{"compound": "ZnMg₄Se₂Te₃", "space_group": "I4̄m2", "method": "r2SCAN+rVV10+SOC", "unit cell volume [Å³]": 585.5, "number of atoms in the cell": 20}
{"compound": "Mg₇MnTa₁₆O₄₈", "space_group": "Fmmm", "method": "HSE06", "unit cell volume [Å³]": 3295, "number of formula units Z": 4}